Within HSE, wurtzite AlAs in P6_3mc is found to have a threshold energy for strong absorption (10 per micrometer) of 3.571 eV, an optical reflectivity at a wavelength of 589 nm of 26.20 %, a 589 nm refractive index of 3.097, a k (589 nm) of 0.000, a 193 nm refractive index of 1.734 and a k (193 nm) of 2.973. When AlAs (zincblende, F-43m) is measured, the refractive index is 3.3 (about 540-590 nm where possible). Within SCAN, LiNbO3-type MgTiO3 in R3c is found to have a m_h* (harmonic average over directions) of 1.907 m_0. layered Li2MnO3 in C2/m was studied in r2SCAN+U (remark: the magnetic order is undecided), where its magnetic moment equals 0.00 μ_B/atom. Within r2SCAN+rVV10, Au4SnBi2Sb in I4/mmm is found to have a Sb 5p partial density of states at the Fermi level per eV per Sb atom of 0.57. Within r2SCAN + SOC, mobile holes (h⁺) in WC-type MoC (remark: The undoped crystal's own electrons and holes change the coefficient by 10 μV/K or more up to 10²¹ per cm³ at 300 K, up to 10²¹ at 600 K and up to 10²¹ at 900 K, and the second set's often at heavier doping and lower temperature too. Those values hang on the overlap, and on giving electrons and holes the same relaxation time. r2SCAN can close a real gap. HSE06 gives these bands no gap) is found to have a 300 K Seebeck coefficient when doped to 1e+18 carriers per cubic centimeter of 6 μV K⁻¹, a 300 K Seebeck coefficient when doped to 1e+19 carriers per cubic centimeter of 6 μV K⁻¹, a 300 K Seebeck coefficient when doped to 1e+20 carriers per cubic centimeter of 6 μV K⁻¹ and a 300 K Seebeck coefficient when doped to 1e+21 carriers per cubic centimeter of 6 μV K⁻¹. Within r²SCAN, MgPdRh2O6 in Cmmm is found to have a Curie temperature of 192 K, a mean-field transition temperature T_MF of 246 K, a Θ_CW of 246 K and a spin-wave bandwidth of 245 meV. Ni3Nb2Se8 in Pbam was studied in HSE, where its theoretical bandgap energy equals 0.64 eV. Within r²SCAN, MnNaO4 in P2_1/c is found to have a Pugh's ratio B/G of 2.02, a longitudinal wave velocity of 3.68 km/s, a shear-wave speed c_s of 2.01 km/s, an average sound velocity of 2.24 km/s, a θ_D of 277 K and a glass limit of κ_lat of 0.74 W m⁻¹ K⁻¹.